Q: What does DFT (r2SCAN) give for tetragonal Ti5Al11 [P4mm]?
A: The energy above hull is 17 meV/atom, the cohesive energy is 4.38 eV/atom, the states at Fermi level is 0.39 per eV per atom, the unenhanced Sommerfeld coefficient is 14.6 mJ/(mol K²) and the density is 3.55 g/cm³.

Q: What does DFT (r2SCAN) give for tetragonal Heusler Rh2FeSb?
A: The energy above hull is 115 meV/atom, the cohesive energy is 4.79 eV/atom, the states at Fermi level is 0.49 per eV per atom, the unenhanced Sommerfeld coefficient is 4.64 mJ/(mol K²), the density is 10.71 g/cm³ and the formation energy with spin-orbit coupling is -0.257 eV/atom.

Q: What does DFT (r2SCAN) give for orthorhombic AsPO5 [P212121]?
A: The isochoric heat capacity (50 K) is 7.7 J/(mol K), the isochoric heat capacity (100 K) is 30.8 J/(mol K), the isochoric heat capacity (200 K) is 77.0 J/(mol K), the isochoric heat capacity (298 K) is 107.1 J/(mol K), the isochoric heat capacity (600 K) is 149.1 J/(mol K) and the isochoric heat capacity (1000 K) is 164.5 J/(mol K).

Q: What does DFT (r2SCAN) give for LaMnC [P-1]?
A: The energy above hull is 78 meV/atom, the cohesive energy is 5.08 eV/atom, the states at Fermi level is 0.28 per eV per atom, the unenhanced Sommerfeld coefficient is 1.98 mJ/(mol K²) and the density is 6.31 g/cm³.

Q: What does DFT (r2SCAN) give for Sc2Ag2C [R-3m]?
A: The energy above hull is 67 meV/atom, the cohesive energy is 4.63 eV/atom, the states at Fermi level is 0.40 per eV per atom, the unenhanced Sommerfeld coefficient is 4.75 mJ/(mol K²) and the density is 6.10 g/cm³.

Task: estimate the r²SCAN+U result for monoclinic TlMn4O8 [C2/m].
Answer: energy above hull 57 meV/atom, states at Fermi level 0.31 per eV per atom, unenhanced Sommerfeld coefficient 9.4 mJ/(mol K²), density 4.65 g/cm³ and formation energy with spin-orbit coupling -1.724 eV/atom

Q: What does DFT (r2SCAN) give for orthorhombic Y2GeAs [Cmcm]?
A: The energy above hull is 19 meV/atom, the cohesive energy is 5.13 eV/atom, the states at Fermi level is 0.32 per eV per atom, the unenhanced Sommerfeld coefficient is 3.04 mJ/(mol K²) and the density is 5.65 g/cm³.

Task: estimate the r²SCAN+rVV10 result for monoclinic YCl4 [C2/m].
Answer: isochoric heat capacity (50 K) 52.0 J/(mol K), isochoric heat capacity (100 K) 83.5 J/(mol K), isochoric heat capacity (200 K) 109.0 J/(mol K), isochoric heat capacity (298 K) 116.5 J/(mol K), isochoric heat capacity (600 K) 122.5 J/(mol K) and isochoric heat capacity (1000 K) 124.0 J/(mol K)

Q: What does DFT (r2SCAN) give for Y8Ge5As [I-4]?
A: The energy above hull is 27 meV/atom, the cohesive energy is 5.03 eV/atom, the states at Fermi level is 0.73 per eV per atom, the unenhanced Sommerfeld coefficient is 24.1 mJ/(mol K²) and the density is 5.56 g/cm³.

Q: What does DFT (r2SCAN) give for monoclinic Ca2Zn(BO3)2 [C2/m]?
A: The isochoric heat capacity (50 K) is 28 J/(mol K), the isochoric heat capacity (100 K) is 85 J/(mol K), the isochoric heat capacity (200 K) is 152 J/(mol K), the isochoric heat capacity (298 K) is 187 J/(mol K), the isochoric heat capacity (600 K) is 238 J/(mol K) and the isochoric heat capacity (1000 K) is 258 J/(mol K).

Task: estimate the DFT (r2SCAN) result for orthorhombic SrTb2S4 [Pnma].
Answer: isochoric heat capacity (50 K) 50.4 J/(mol K), isochoric heat capacity (100 K) 107.1 J/(mol K), isochoric heat capacity (200 K) 150.5 J/(mol K), isochoric heat capacity (298 K) 163.1 J/(mol K), isochoric heat capacity (600 K) 171.5 J/(mol K) and isochoric heat capacity (1000 K) 173.6 J/(mol K)

Q: What does DFT (r2SCAN) give for orthorhombic V7B4C4 [Immm]?
A: The energy above hull is 24 meV/atom, the cohesive energy is 6.57 eV/atom, the states at Fermi level is 0.29 per eV per atom, the unenhanced Sommerfeld coefficient is 10.2 mJ/(mol K²) and the density is 5.67 g/cm³.

Q: What does r²SCAN+rVV10 give for rhombohedral NiPt3Se8 [R-3m]?
A: The energy above hull is 28 meV/atom, the cohesive energy is 4.13 eV/atom, the states at Fermi level is 0.15 per eV per atom, the unenhanced Sommerfeld coefficient is 4.2 mJ/(mol K²), the density is 8.08 g/cm³ and the formation energy with spin-orbit coupling is -0.385 eV/atom.

Q: What does DFT (r2SCAN) give for orthorhombic Ba2RhAg [Amm2]?
A: The energy above hull is 47 meV/atom, the cohesive energy is 3.30 eV/atom, the states at Fermi level is 0.18 per eV per atom, the unenhanced Sommerfeld coefficient is 1.68 mJ/(mol K²) and the density is 6.36 g/cm³.

Q: What does DFT (r2SCAN) give for hexagonal Sr3NiIn3Ge2 [P-62m]?
A: The energy above hull is 103 meV/atom, the cohesive energy is 3.29 eV/atom, the states at Fermi level is 0.37 per eV per atom, the unenhanced Sommerfeld coefficient is 7.92 mJ/(mol K²) and the density is 5.99 g/cm³.

Q: What does DFT (r2SCAN) give for orthorhombic Sr2CuAuAl4 [Amm2]?
A: The energy above hull is 16 meV/atom, the cohesive energy is 3.60 eV/atom, the states at Fermi level is 0.40 per eV per atom, the unenhanced Sommerfeld coefficient is 7.60 mJ/(mol K²), the density is 5.03 g/cm³ and the formation energy with spin-orbit coupling is -0.457 eV/atom.

Measurements on CdCO3 (G0_2 (calcite type), R-3c) at ambient pressure find a heat capacity of 82.39 J/(mol K) (298.15 K). Measurements on CdCO3 (R-3c) at ambient pressure find a standard entropy of 25.2 cal/(mol K) (298 K). Measurements on CdCO3 (otavite, R-3c) at ambient pressure find a linear thermal expansion coefficient of -5.6 10⁻⁶/K (along a, 293 to 593 K).
Task: estimate the PET-OMAD-S (machine-learned potential) result for otavite (CdCO3) [R-3c] (at 4.5 GPa).
Answer: lowest optical phonon at the zone centre (negative if imaginary) 68.10 cm⁻¹, mean linear thermal expansion coefficient at 300 K 6.056 10⁻⁶/K, mean Grüneisen parameter at 300 K 0.821, heat capacity at constant pressure at 300 K 80.60 J/(mol K) and entropy at 298.15 K 94.70 J/(mol K)

Q: What does r²SCAN+U give for tetragonal BaSrMn2O5 [P4/mmm]?
A: The isochoric heat capacity (50 K) is 26.1 J/(mol K), the isochoric heat capacity (100 K) is 80.1 J/(mol K), the isochoric heat capacity (200 K) is 153.0 J/(mol K), the isochoric heat capacity (298 K) is 184.5 J/(mol K), the isochoric heat capacity (600 K) is 213.3 J/(mol K) and the isochoric heat capacity (1000 K) is 220.5 J/(mol K).

Q: What does DFT (r2SCAN) give for cubic barium aluminum tantalate (Ba2AlTaO6) [Fm-3m]?
A: The mean linear thermal expansion coefficient at 300 K is 8.232 10⁻⁶/K, the mean Grüneisen parameter at 300 K is 1.717, the heat capacity at constant pressure at 300 K is 199.3 J/(mol K) and the entropy at 298.15 K is 199.4 J/(mol K).

Q: What does DFT (r2SCAN) give for monoclinic MnPd4Sn [C2/m]?
A: The energy above hull is 57 meV/atom, the cohesive energy is 4.27 eV/atom, the states at Fermi level is 0.33 per eV per atom, the unenhanced Sommerfeld coefficient is 4.62 mJ/(mol K²), the density is 10.56 g/cm³ and the formation energy with spin-orbit coupling is -0.452 eV/atom.

Task: estimate the DFT (r2SCAN) result for tetragonal LaYSc [P4/nmm].
Answer: energy above hull 53 meV/atom, cohesive energy 3.97 eV/atom, states at Fermi level 1.35 per eV per atom, unenhanced Sommerfeld coefficient 9.54 mJ/(mol K²) and density 4.67 g/cm³

Task: estimate the DFT (r2SCAN) result for Pd4CuAl5 [P4/mmm].
Answer: energy above hull 28 meV/atom, cohesive energy 4.59 eV/atom, states at Fermi level 0.25 per eV per atom, unenhanced Sommerfeld coefficient 6.0 mJ/(mol K²) and density 7.42 g/cm³

Task: estimate the PBEsol+DMFT result for orthorhombic Au4CoGa [Cmmm].
Answer: electronic heat capacity coefficient γ 69.36 mJ/(mol K²)

Q: What does DFT-PBEsol give for tetragonal Cu2AgAlS4 [I-42m]?
A: The lowest optical phonon at the zone centre (negative if imaginary) is 63.53 cm⁻¹, the mean linear thermal expansion coefficient at 300 K is 4.619 10⁻⁶/K, the mean Grüneisen parameter at 300 K is 0.585, the heat capacity at constant pressure at 300 K is 182.96 J/(mol K) and the entropy at 298.15 K is 246.96 J/(mol K).